r2SCAN meta-GGA run on 1144-type CsCaFe₄As₄ finished: volume of the conventional unit cell = 212.9 Å³, number of formula units Z = 1
r2SCAN+U run on Ca3Y2Mn4O11 [P1] finished: volume of the conventional unit cell = 274.4 Å³, number of formula units Z = 1